Calculated properties

Q: What does HSE06 hybrid DFT give for Cd2Sn2AsP3 (space group C2)?
A: The volume of the unit cell is 418.9 Å³ and the number of formula units Z is 2.

Q: What does r²SCAN+rVV10 give for Sn3GeS6 (space group P21/m)?
A: The conventional cell volume is 474.2 Å³ and the number of formula units Z is 2.